Formula  Symmetry  Method  Result
Hf3Zr3AgSb2  #189  DFT-r2SCAN  unit cell volume (Z = 1) 196.4 Å³
Ni5GeAs2  Immm  PET-OMat-S (machine-learned potential)  unit cell volume 207.4 Å³; number of atoms in the cell 16; volume per atom 12.96 Å³
BaSrPdGa  R3m  vdW-DF3-opt1  unit cell volume (hexagonal axes, 12 atoms) 412.4 Å³
InSc2AlN4  #115  MACE-MPA-0 (machine-learned potential)  unit cell volume 110.3 Å³; number of formula units Z 1
NbW2Mo3  #38  DFT-PBE  unit cell volume 194.5 Å³; number of formula units Z 2
Ag2GeS2Te  Cmc21  DFT-HSE06  unit cell volume (Z = 4) 612.9 Å³; volume per atom 25.54 Å³
VO2F  #15  r2SCAN+U+rVV10  unit cell volume (Z = 8) 407.4 Å³
Sn2TiTe6  #12  optPBE-vdW  unit cell volume (18 atoms) 575.0 Å³
Sc12Ga2AlZn  #44  DFT-PBEsol  unit cell volume (Z = 2) 654.8 Å³
3R-NbSe2  #160  vdW-DF2  unit cell volume (hexagonal axes) 225.7 Å³; number of atoms in the cell 9; volume per atom 25.08 Å³
L10 AuAg  P4/mmm  DFT-PBE  unit cell volume (Z = 1) 35.90 Å³; volume per atom 17.95 Å³
Mg32TeSe25S6  #187  DFT-r2SCAN  unit cell volume (Z = 1) 1293 Å³; volume per atom 20.20 Å³
TaC  #186  DFT-PBEsol  unit cell volume (8 atoms) 110.0 Å³; volume per atom 13.75 Å³
Ag2CdSnSSe3  #39  PET-OMAD-S (machine-learned potential)  unit cell volume (Z = 4) 844.8 Å³
HfTe  #62  DFT-r2SCAN  unit cell volume (Z = 4) 191.4 Å³; volume per atom 23.93 Å³
BaPt4In6  I-42m  r2SCAN+SOC  unit cell volume 504.2 Å³; number of formula units Z 2